Computed values

With r²SCAN+U, we obtain for IMnNiO6 (C2/c, #15) a nearest neighbours (I–O) of 1.85 Å, a nearest neighbours (Ni–O) of 2.00 Å and a nearest neighbours (Mn–O) of 2.02 Å.